DFT results

TiWMo₂Al₁₂ (P1̄, no. 2) was studied in EAM (force field), where its conventional cell volume (16 atoms) equals 269.1 Å³. Mg₂NiSn (P6₃/mmc, no. 194) was studied in DFT-r2SCAN, where its unit cell volume equals 145.0 Å³ and its number of formula units Z equals 2. Zr2CdAl (P4/mmm) was studied in SevenNet-l3i5 (machine-learned potential), where its conventional cell volume (Z = 1) equals 82.05 Å³. AlB2-type YB₂ (P6/mmm, no. 191) was studied in DFT-r2SCAN, where its conventional cell volume equals 36.44 Å³, its number of formula units Z equals 1 and its volume per atom equals 12.15 Å³. Within rev-vdW-DF2, GaB3N2P2 (Imm2) is found to have a cell volume of 218.4 Å³ and a number of atoms in the cell of 16. Within PET-OMat-S (machine-learned potential), AgCuPdSn (Pmmm, no. 47) is found to have a unit cell volume of 66.76 Å³ and a number of atoms in the cell of 4. Sc₂TiGa (P4/mmm, no. 123) was studied in DFT-r2SCAN, where its unit cell volume (4 atoms) equals 78.99 Å³. Within DFT-HSE06, BaTa₂O₆ (Fm3̄m, no. 225) is found to have a unit cell volume of 4049 Å³ and a number of atoms in the cell of 288. Within DFT-PBE, ZnGeN2 (R3m) is found to have a unit cell volume (hexagonal axes) of 143.4 Å³ and a number of atoms in the cell of 12. Within r²SCANh, NaLi₂Sb (Fm3̄m, no. 225) is found to have a volume of the unit cell of 313.9 Å³, a number of formula units Z of 4 and a volume per atom of 19.62 Å³. Within SevenNet-l3i5 (machine-learned potential), Ca₂AgGe (P4/mmm, no. 123) is found to have a unit cell volume of 99.56 Å³, a number of formula units Z of 1 and a volume per atom of 24.89 Å³. ScSn (Cmcm) was studied in DFT-HSE06, where its unit cell volume equals 189.0 Å³ and its number of formula units Z equals 4. Ti₆AlGe (P6̄m2, no. 187) was studied in DFT-r2SCAN, where its unit cell volume (8 atoms) equals 129.8 Å³. Within PET-MAD-S 1.6 (machine-learned potential), Li₂AgPO₄ (I4̄2m, no. 121) is found to have a conventional cell volume (16 atoms) of 173.4 Å³. Within PET-OMat-S (machine-learned potential), TeMoN3F3 (Cm) is found to have a cell volume V (16 atoms) of 402.2 Å³. YRhMoO₆ (Pna2₁, no. 33) was studied in DFT-r2SCAN, where its cell volume (36 atoms) equals 420.5 Å³ and its volume per atom equals 11.68 Å³. Within PET-MAD-S 1.6 (machine-learned potential), CsBrF₆ (R3̄m, no. 166) is found to have a conventional cell volume (hexagonal axes, 24 atoms) of 440.7 Å³ and a volume per atom of 18.36 Å³. Within DFT-r2SCAN, U₃O₆F (Immm, no. 71) is found to have a unit cell volume of 243.0 Å³ and a number of formula units Z of 2. SrCeCuTe₃ (Cmcm, no. 63) was studied in r²SCAN+rVV10, where its unit cell volume equals 746.4 Å³ and its number of formula units Z equals 4. Ba₅Nb₅O₁₄ (P2/m, no. 10) was studied in DFT-r2SCAN, where its cell volume equals 344.2 Å³ and its number of atoms in the cell equals 24. Within r²SCAN+SOC, NbMo₅PtCu (Pmm2, no. 25) is found to have a volume of the unit cell (Z = 1) of 122.8 Å³ and a volume per atom of 15.35 Å³. Within PET-OMAD-S (machine-learned potential), ZrSi₅N₈ (I4̄, no. 82) is found to have a unit cell volume (28 atoms) of 295.6 Å³ and a volume per atom of 10.56 Å³. Eu₄PtGa₁₂ (Im3̄m, no. 229) was studied in PBE+U, where its unit cell volume (34 atoms) equals 706.2 Å³. Within PET-OMat-S (machine-learned potential), ZrVC2 (P4/mmm) is found to have a cell volume of 44.47 Å³ and a number of atoms in the cell of 4.